DFT results

When Al4BNAs4 [R3m, rhombohedral] is calculated with PET-OMat-S (machine-learned potential), the cell volume (hexagonal axes) is 562.8 Å³ and the number of atoms in the cell is 30. When Zn2Zr3O8 [C2/m, monoclinic] is calculated with PBE0, the cell volume (26 atoms) is 333.6 Å³.